Calculated properties

Q: What does r2SCAN+U give for Sr3CoInO6 (space group #167) (calculated at 600 K)?
A: The median free path (heat carriers) is 18 nm, the median speed (heat carriers) is 3.2 km/s and the median lifetime (heat carriers) is 5.0 ps.

Task: estimate the r2SCAN+rVV10 result for YCuMnTe3 (space group #63) (calculated at 300 K).
Answer: median free path (heat carriers) 24 nm, median speed (heat carriers) 1.7 km/s and median lifetime (heat carriers) 13 ps

Task: estimate the r²SCAN result for AgTiF6 (space group #2) (calculated at 300 K).
Answer: median free path (heat carriers) 5.4 nm, median speed (heat carriers) 2.4 km/s and median lifetime (heat carriers) 2.3 ps

Q: What does r²SCAN give for L10-ordered MnIr (calculated at 600 K)?
A: The median free path (heat carriers) is 23 nm, the median speed (heat carriers) is 2.4 km/s and the median lifetime (heat carriers) is 8.4 ps.

Task: estimate the r²SCAN result for Ba2IrTaO6 (space group Fm-3m) (at 600 K).
Answer: median free path (heat carriers) 9.5 nm, median speed (heat carriers) 2.8 km/s and median lifetime (heat carriers) 4.2 ps

Q: What does r²SCAN give for MgTiNi2Sb2 (space group I-42d) (at 300 K)?
A: The median free path (heat carriers) is 61 nm, the median speed (heat carriers) is 3.0 km/s and the median lifetime (heat carriers) is 17 ps.

Q: What does r2SCAN+rVV10 give for GeSbTe3 (space group R-3) (at 600 K)?
A: The median free path (heat carriers) is 16 nm, the median speed (heat carriers) is 1.5 km/s and the median lifetime (heat carriers) is 9.9 ps.

Task: estimate the r²SCAN result for GdMoO4Br (space group #2) (calculated at 300 K).
Answer: median free path (heat carriers) 5.5 nm, median speed (heat carriers) 1.7 km/s and median lifetime (heat carriers) 3.4 ps